First-principles data

DFT-r2SCAN run on orthorhombic Y2Fe2Ir3B4 (space group Fmmm) finished: plasma frequency = 2.31 eV, rms Fermi velocity = 2.81 ×10⁵ m/s, resistivity times mean free path = 29.0 ×10⁻¹⁶ Ω m², lowest plasma frequency = 2.12 eV, highest plasma frequency = 2.50 eV, resistivity times mean free path along best axis = 23.1 ×10⁻¹⁶ Ω m²
DFT-r2SCAN run on orthorhombic Y2GaSi3 (space group Imm2) finished: states at the Fermi level = 0.34 per eV per atom
DFT-r2SCAN run on tetragonal Ga2GeTe (space group I-42d), +1% biaxial strain parallel to (001) finished: lowest optical phonon at the zone centre (negative if imaginary) = 61.96 cm⁻¹
r2SCAN with HSE06 band edges run on monoclinic AgZnGaS3 (space group Cm), point defect F_S, site 2a: 0.5 0 0.7 finished: transition level above valence band (+1/-1) = 1.53 eV, transition level below conduction band (+1/-1) = 0.40 eV
DFT-r2SCAN run on hexagonal Hf3CoPd2Al3 (space group P-62m) finished: colour CIELAB (L*) = 81, colour CIELAB (a*) = -3, colour CIELAB (b*) = 9, colour CIELAB (C*) = 9
DFT-r2SCAN run on orthorhombic CaAg10Ga2 (space group Fmmm) finished: states at the Fermi level per eV per atom of its element (Ca 3d) = 0.32, states at the Fermi level per eV per atom of its element (Ag 4d) = 0.042, states at the Fermi level per eV per atom of its element (Ga 4s) = 0.067, states at the Fermi level per eV per atom of its element (Ga 4p) = 0.44
DFT-r2SCAN run on orthorhombic AuNbS3 (space group Cmcm) finished: elastic constant (C44) = 58.9 GPa, elastic constant (C55) = 53.9 GPa, elastic constant (C66) = 15.9 GPa
DFT-r2SCAN run on Na3Tl3PdO8 (space group R-3m) finished: energy above hull = 0.0 meV/atom, cohesive energy = 3.52 eV/atom, density = 7.36 g/cm³, formation energy with spin-orbit coupling = -1.081 eV/atom
r2SCAN+SOC run on monoclinic Rb3Ca2PaO6 (space group C2/m) finished: r2SCAN gap with the coupling = 3.55 eV
DFT-r2SCAN run on LaCu2Ga3 (space group P6/mmm) finished: interband ε2 (3 eV) = 15, interband ε2 (5 eV) = 9.3
r2SCAN+rVV10 run on hexagonal Nd5Bi3 (space group P63/mcm) finished: states at the Fermi level per eV per atom of its element (Nd 5d) = 1.18, states at the Fermi level per eV per atom of its element (Bi 6s) = 0.005, states at the Fermi level per eV per atom of its element (Bi 6p) = 0.083
HSE06+D3(BJ) run on AgBrCl (space group Cm), sheet, 1 layer finished: theoretical band gap = 0.00 eV
r2SCAN+rVV10 run on rhombohedral TlReCl6 (space group R-3) finished: field gradient Vzz (Tl) = -5.28 ×10²¹ V/m², field gradient's asymmetry (Tl) = 0.00, field gradient Vzz (Re) = -3.37 ×10²¹ V/m², field gradient's asymmetry (Re) = 0.00, quadrupole coupling size (Re) = 158 MHz, highest NQR line (Re) = 47.4 MHz
BEEF-vdW run on orthorhombic ordered Na0.8Li0.2I (space group Immm) finished: theoretical band gap = 3.79 eV
DFT-r2SCAN run on orthorhombic ScHfMo3C5 (space group Pmn21), copper dissolved at low concentration finished: heat of solution of Cu = 2.98 eV, heat of solution of Cu at saturation = 2.98 eV, change of volume by one atom of Cu = 9.6 Å³, excess of the heat at saturation over that from the element = 0.00 eV
rVV10 run on triclinic C8H14O4 (space group P1), 2 GPa finished: longest distance from C to its first shell of neighbours = 1.535 Å, change in volume = -9.976 %